DFT results

Crystal, Symmetry, Theory, Shortest Sr–Au bond length [Å], Shortest Ba–Sr bond length [Å]
cubic BaSr3Au, "Pm-3m, cubic", r2SCAN meta-GGA, 3.13, 4.42